Simulation summary

Crystal & Space group & Case & Theory & Remark & Result \\
\hline
GaO & P41212 & electrons & r2SCAN+SOC & - & peak τ-scaled power factor σS²/τ at room temperature 17 ×10¹⁰ W/(m K² s); peak τ-scaled power factor σS²/τ at 600 K 41 ×10¹⁰ W/(m K² s); peak τ-scaled power factor σS²/τ at 900 K 56 ×10¹⁰ W/(m K² s) \\
triclinic potassium tetraborate & P-1, no. 2 & - & r2SCAN meta-GGA & - & E(VB) − E(VB−1) 0.00 eV \\
Sc4Se4TeS & C2/m & - & HSE06 hybrid DFT & - & calculated band-gap energy 1.94 eV \\
orthorhombic MnLuFrSe3 & Cmcm, no. 63 & - & r2SCAN+rVV10 & - & maximum spin moment within an atomic sphere 4.12 μB \\
tetragonal Cu2TlKO2 & P-4m2, no. 115 & temperature: 300 & Boltzmann equation in PET-MAD, on a structure that the potential relaxed and DFT didn't & - & average phonon linewidth as a percentage of frequency at room temperature from a BTE calculation with a machine learning potential (MLP) 8.10 % \\
tetragonal Co3Zr2Mg & P4/mmm, no. 123 & - & r2SCAN meta-GGA & - & mean Mg Bader volume 5.8 Å³; mean Zr Bader volume 14.3 Å³; mean Co Bader volume 20.3 Å³ \\
wurtzite gallium antimonide & - & - & r2SCAN+rVV10 and r2SCAN & - & C11 107 GPa; C12 35.8 GPa; C13 22.7 GPa; C33 126 GPa; C44 27.9 GPa \\
orthorhombic Mg2AgF5 & Cmcm, no. 63 & electrons as charge carriers & HSE06+SOC & - & absolute Seebeck coefficient S(T = 300 K) at doping level N = 1e+18 cm⁻³ -422 μV/K; absolute Seebeck coefficient S(T = 300 K) at doping level N = 1e+19 cm⁻³ -230 μV/K; absolute Seebeck coefficient S(T = 300 K) at doping level N = 1e+20 cm⁻³ -78 μV/K \\
triclinic Ba2As6O11 & P1, no. 1 & - & r2SCAN meta-GGA & signs depend on the cell's orientation & frequency-doubling coefficient d22 1.42 pm/V; frequency-doubling coefficient d32 1.39 pm/V; frequency-doubling coefficient d23 0.81 pm/V; frequency-doubling coefficient d11 -0.81 pm/V; frequency-doubling coefficient d13 -0.38 pm/V; frequency-doubling coefficient d33 0.37 pm/V \\
tetragonal Ru5CrSi4(101) surface & P4/mmm, no. 123 & slab thickness = 8.5 Å & MS0 & not the ground state; doubtful & magnetic moment 0.26 Bohr magnetons per atom \\
monoclinic NpTmTl2Se4 & P2/m, no. 10 & - & r2SCAN+rVV10 & 4f levels left out & calculated band-gap energy 1.02 eV \\
tetragonal BeCu2GeSe4 & I-42m, no. 121 & - & r2SCAN meta-GGA & - & closest Be–Se contact distance 2.27 Å; closest Cu–Se contact distance 2.38 Å; closest Ge–Se contact distance 2.42 Å \\
orthorhombic Cu2TlRbBr4 & I222, no. 23 & - & r2SCAN+rVV10 & - & electron effective mass me* along the c direction 2.4 m₀; electron mass parallel to the a-axis 2.5 m₀; electron effective mass along [010] 3.4 m₀ \\
baddeleyite (zirconia) & - & Si_Zr–Ti_Zr pair & HSE06 hybrid DFT & some electrons of Si_Zr–Ti_Zr(-2) may be the host's own & binding energy of the complex ((Si_Zr-Ti_Zr)[-2] formed from Si_Zr[-1] + Ti_Zr[-1], positive = bound) 0.17 eV \\
ilmenite-type MgGeO3 & R-3 & Ge on Mg's site & r2SCAN with HSE06 band edges & further charges may be stable & 300 K emission peak width (FWHM) for capture of a VBM hole by the 0 charge state 0.71 eV \\
tetragonal Ni3H2Se & I4/mmm, no. 139 & - & r2SCAN with the coupling to phonons & - & γ (r2SCAN) 11.63 mJ/(mol K²) \\
monoclinic nickel tungstate & P2/c, no. 13 & - & r2SCAN+U & - & calculated density 7.91 g/cc; E_hull (compound itself excluded from the hull) -62 meV per atom \\
tetragonal Nb3Te2 & I4/mmm, no. 139 & - & r2SCAN meta-GGA & - & ωp 4.1 eV; square root of the mean-square Fermi velocity 0.56 ×10⁶ m/s; electron–phonon coupling-weighted log-average phonon energy ħω_log 14 meV; coupling-weighted RMS phonon energy 17 meV; EPC constant λ × second moment of the phonon energy ⟨ω²⟩ 150 meV²; λ-weighted median phonon energy 16 meV \\
Sc2AuAl2 & P4/mbm & - & r2SCAN meta-GGA & - & density of states at the Fermi energy including spin-orbit interaction 0.64 per eV per atom \\
La2Fe2GaGe2Si & P1 & - & r2SCAN meta-GGA & - & magnetic moment 0.00 Bohr magnetons per atom \\
rhombohedral Cu3Rh2 & R-3m, no. 166 & - & PET-OMat-S (machine-learned potential) & - & single-crystal elastic constant C44 66.18 GPa; VRH Poisson's ratio 0.303; longitudinal acoustic velocity (polycrystalline average) 5.274 km s⁻¹; transverse acoustic velocity vT in polycrystalline form 2.805 km s⁻¹; Debye temperature from elastic constants 397.5 K \\
Be3As2 & I-42d & - & HSE06 hybrid DFT & - & calculated band-gap energy 1.11 eV \\
GaSF & Pnnm & P substituting for S, 1 in 8 & TASK & - & net spin magnetisation per cell 1 μB; largest atomic spin magnetic moment 0.454 μB \\
rhombohedral Zn2Pd4ScY & R-3m, no. 166 & - & r2SCAN meta-GGA & - & ε2 at 3 eV excluding the intraband (Drude) term 9.0; ε2 at 5 eV excluding the intraband (Drude) term 7.2 \\